{"formula": "ZnB2Se4", "sg": "Pc", "xc": "Meep, on r2SCAN+rVV10 with the gap of HSE06", "efficiency of a flat lens's zone at 532 nm [%]": 77}